[DFT-r2SCAN] InTiZr2C (P4/mmm): volume of the unit cell = 89.30 Å³, number of atoms in the cell = 5